Cd$_{11}$Zn$_4$AlPTe$_{15}$ (Cm), (010) facet / r²SCAN / surface energy γ 0.49 J m-2
ordered Hf$_{0.5}$Ti$_{0.5}$Ga$_2$ (I-4m2), (114) facet / r²SCAN / work function φ 4.31 eV
delta-Al(OH)$_3$, p-type carriers / r2SCAN+SOC (remark: The holes are so heavy that they may hop rather than move in bands, which the calculation assumes) / maximum power factor per unit relaxation time (PF/τ) at room temperature 17 ×10¹⁰ W/(m K² s) / maximum power factor per unit relaxation time (PF/τ) at 600 K 18 ×10¹⁰ W/(m K² s) / maximum power factor per unit relaxation time (PF/τ) at 900 K 19 ×10¹⁰ W/(m K² s)
SrGe$_2$O$_5$ (Cmce) / r²SCAN / stiffness coefficient c$_{11}$ 332 GPa / stiffness coefficient c$_{12}$ 90.0 GPa / stiffness coefficient c$_{13}$ 48.8 GPa / stiffness coefficient c$_{22}$ 282 GPa / stiffness coefficient c$_{23}$ 45.6 GPa / stiffness coefficient c$_{33}$ 180 GPa
Zn2VO3(PO4) (Cm), electrons / HSE06+SOC (remark: The electrons are so heavy that they may hop rather than move in bands, which the calculation assumes) / thermopower at 600 K for a doping level of 1e+18 cm⁻³ -788 μV/K / thermopower at 600 K for a doping level of 1e+19 cm⁻³ -589 μV/K / thermopower at 600 K for a doping level of 1e+20 cm⁻³ -391 μV/K / thermopower at 600 K for a doping level of 1e+21 cm⁻³ -198 μV/K
Ba$_2$SrPt$_4$Sb$_3$ (P-4m2) / r2SCAN+rVV10 / imaginary part of the interband dielectric function at 3 eV 10 / imaginary part of the interband dielectric function at 5 eV 7.3
Rh$_8$Zn$_5$B$_4$ (Cmmm) / r²SCAN / ⟨q$_{Bader}$⟩(Rh) -0.38 e / ⟨q$_{Bader}$⟩(Zn) 0.53 e / ⟨q$_{Bader}$⟩(B) 0.09 e
BiRhSe (P2$_1$3), V$_\text{Rh}$ center / r2SCAN with HSE06 band edges (remark: further charges may be stable) / E(0/−1) - E$_{VBM}$ 0.34 eV / E$_{CBM}$ - E(0/−1) 0.37 eV / E(−1/−2) - E$_{VBM}$ 0.47 eV / E$_{CBM}$ - E(−1/−2) 0.23 eV
Pd$_8$AuZn$_2$ (C2/m), (51-1) facet / the study of adsorption in HSE06+D4 (starting from r2SCAN's structures) / hydrogen adsorption energy E$_{ads}$ at the HSE06-D4 level -0.82 eV / sulfur adsorption energy E$_{ads}$ at the HSE06-D4 level -1.63 eV / difference in adsorption energies ΔE$_{ads}$(H) − ΔE$_{ads}$(S) from D4-corrected HSE06 0.80 eV
Li$_3$Sc$_3$TiS$_8$ (R-3m) / r²SCAN / distance to the convex hull 9 meV/atom / energy of cohesion 4.92 eV/atom / ρ 2.72 g/cm^3
V4CP2N (P-3m1) / r²SCAN / number of 2p electrons per nitrogen atom in filled states 4.1 / centroid of the occupied N 2p PDOS (E$_F$ = 0) -6.53 eV
Tl$_2$PuCl$_6$ (C2/m) / r2SCAN+rVV10 / E$_f$ -1.77 eV/atom
M-YNbO$_4$, La$_\text{Nb}$ center, 1-in-4 replacement / HSE / calculated largest spacing between adjacent energy levels near the Fermi level 2.395 eV / calculated energy gap between occupied and unoccupied states 2.349 eV / net spin magnetic moment per cell 2 μ_B / maximum local spin moment 0.494 μ_B; vs experimental value: undoped YNbO4 (C2/c): optical gap = 4.3 eV (luminescence excitation spectrum)
Mg$_4$PdAg$_5$ (C2/m) / r²SCAN / Fermi-level DOS projected onto Pd 4d orbitals (per eV per Pd atom) 0.15 / Fermi-level DOS projected onto Ag 4d orbitals (per eV per Ag atom) 0.032
Ho2O2Se (P-3m1), at 600 K / r²SCAN / lattice heat conductivity 7.1 W/m·K / isotopically pure κ$_{ph}$ 7.2 W/m·K / lattice thermal conductivity κ$_L$ for 100 nm grains 5.3 W/m·K / thermal diffusivity of the lattice 3.0 mm²/s / constant-volume heat capacity 2.35 MJ/(m³ K) / anharmonic phonon linewidth as a percentage of phonon frequency (weighted by heat capacity) 2.4
K$_2$Rb$_2$SSe (P4mm) / MS2 / atomic volume 36.2 A^3/atom
Ca5Pd4Ag (P4/mmm) / r²SCAN / imaginary part of the interband dielectric function at 0.5 eV 26 / imaginary part of the interband dielectric function at 0.75 eV 44 / imaginary part of the interband dielectric function at 1 eV 70 / imaginary part of the interband dielectric function at 1.25 eV 35 / imaginary part of the interband dielectric function at 1.5 eV 15 / imaginary part of the interband dielectric function at 2 eV 6.1
amorphous Zr2Al2O7, electrons trapped by the film itself / HSE (remark: this method missed its lab check; a learned potential made the glass) / standard deviation over sites of the vertical charge transition level above the VBM, charge -1 to 0 0.20 eV / standard deviation over sites of the vertical charge transition level above the VBM, charge -2 to -1 0.44 eV
SiAsH (P3m1) / DD-RSH-CAM with spin-orbit coupling / offset of the lowest direct gap above the band gap calculated with DD-RSH-CAM 1.02 eV
phenacite-type Ge$_3$N$_4$, Sb$_\text{Ge}$ center / r2SCAN with HSE06 band edges / unpaired-spin count for q = +1 0.00 / unpaired-spin count for q = 0 1 / unpaired-spin count for q = -1 0.00
ScCr$_2$B$_6$ (Immm) / r²SCAN / net magnetization 0.00 μ_B/atom
Sr$_3$CaNi$_2$W$_2$O$_{12}$ (P1) / r2SCAN+U / absolute local spin moment on Ni including SOC 1.71 μ_B
TlSmS2 (R-3m) / r2SCAN+rVV10 shifted to the HSE06 gap (remark: 4f levels left out) / calculated absorption onset relative to the band gap 0.94 eV / direct-transition absorption onset at α = 10 × 10⁴ cm⁻¹ 3.85 eV / coefficient of direct absorption for 589 nm light 0.00 per μm / theoretical maximum power conversion efficiency of a 0.5 μm thick solar cell from direct absorption 2.1 %
Li2GeSe3 (Imm2) / DFT-LDA / frequency of the lowest Γ-point optical mode (negative values denote imaginary frequencies) 33.70 cm^-1
alpha-SrAl$_2$O$_4$ / r²SCAN / α$_V$/3 at room temperature 7.6 ppm/K / average linear CTE (300–1000 K) 9.1 ppm/K / fully quasi-harmonic thermal expansion coefficient at room temperature 7.8 ppm/K / Gruneisen constant at room temperature 0.92 / (∂P/∂T)_V at room temperature 1.9 MPa/K / volumetric expansion from zero-point vibrations relative to the static lattice 0.74 % of volume
Ir$_2$TaIn (P4/mmm) / r²SCAN / number of 5d electrons per iridium atom in filled states 8.0 / centroid of the occupied Ir 5d PDOS (E$_F$ = 0) -3.21 eV / number of 5d electrons per tantalum atom in filled states 3.8 / centroid of the occupied Ta 5d PDOS (E$_F$ = 0) -3.35 eV / number of 5s electrons per indium atom in filled states 1.0 / centroid of the occupied In 5s PDOS (E$_F$ = 0) -7.20 eV
NaTlUF$_6$ (P-31c) / r2SCAN+U / net magnetization 0.22 μ_B/atom
LaCoRhSn$_2$ (P4/nmm) / r²SCAN / net magnetization 0.00 μ_B/atom
HgZn2PuO6 (P1) / r2SCAN shifted to the HSE06 gap / calculated absorption onset relative to the band gap 0.10 eV / direct-transition absorption onset at α = 10 × 10⁴ cm⁻¹ 3.22 eV / coefficient of direct absorption for 589 nm light 0.00 per μm / theoretical maximum power conversion efficiency of a 0.5 μm thick solar cell from direct absorption 10.6 %
LuCu5 (F-43m), (111) surface, ending in 3 Cu over Cu / r²SCAN / work function φ 4.31 eV
Sc4AuGa3 (P4/mmm), (110) surface, 11.8 Å film / r²SCAN / surface energy γ 1.22 J m-2
Ti2GaC MAX phase (P63/mmc), spin-orbit: if heavy / r²SCAN / minimum over directions of the phonon-limited resistivity ρ at room temperature (r2SCAN, with SOC correction if any) 10.79 μΩ·cm / ratio of worst-direction to best-direction resistivity in r2SCAN, after any SOC correction 4.91 / Ziman resistivity ρ$_e$-ph at T = 77 K 1.55 μΩ·cm / relative increase in electron-phonon resistivity with temperature at room temperature in r²SCAN (spin-orbit correction included, if any) 0.419 % per K / electron transport relaxation time τ$_{tr}$ at room temperature (Drude model, r2SCAN, incl. any SOC correction) 22.3 fs / ħω_p (r2SCAN, incl. any SOC correction) 3.87 eV